First-principles data

HSE06 run on L12 TiIr3 [Pm-3m] finished: volume of the unit cell = 56.39 Å³, number of atoms in the cell = 4
r2SCAN run on NaLiMg2B2N4 [C222] finished: volume of the conventional unit cell = 271.1 Å³, number of formula units Z = 2
r²SCAN+rVV10 run on Mg2Zr3N5 [C2/m] finished: unit cell volume = 229.6 Å³, number of formula units Z = 2
r²SCAN+D4 run on 1T-NiTe2 [P-3m1] finished: volume of the conventional unit cell = 68.16 Å³, number of formula units Z = 1, volume per atom = 22.72 Å³
r2SCAN run on Fe5Ge2 [R-3m] finished: unit cell volume (hexagonal axes) = 257.7 Å³, number of formula units Z = 3
PBE run on CdHgZn2S4 [Cm] finished: cell volume V = 371.7 Å³, number of formula units Z = 2
r2SCAN run on X2-Sc2SiO5 finished: unit cell volume (Z = 8) = 750.1 Å³
r2SCAN run on SrY2H8 [Immm] finished: unit cell volume = 226.6 Å³, number of atoms in the cell = 22, volume per atom = 10.30 Å³
HSEsol run on LuInN2 [Pmc2_1] finished: unit-cell volume = 125.5 Å³, number of formula units Z = 2
r2SCAN run on Fe3Co7 [C2/m] finished: cell volume (20 atoms) = 224.2 Å³, volume per atom = 11.21 Å³
PET-OMat-S (machine-learned potential) run on ScInF6 [R-3] finished: unit-cell volume (hexagonal axes, 24 atoms) = 402.9 Å³
vdW-DF3-opt1 run on InSnSb [P3m1] finished: volume of the conventional unit cell = 85.97 Å³, number of formula units Z = 1
r2SCAN run on Li7SrCo10Al12 [Amm2] finished: volume of the unit cell (60 atoms) = 887.4 Å³
r2SCAN run on LiAlSi2O6 [P1] finished: unit cell volume = 299.0 Å³, number of formula units Z = 2
r2SCAN run on ScTaAl2 [P4/mmm] finished: unit cell volume (Z = 1) = 70.96 Å³
LAK run on argutite (GeO2) finished: unit cell volume (6 atoms) = 57.55 Å³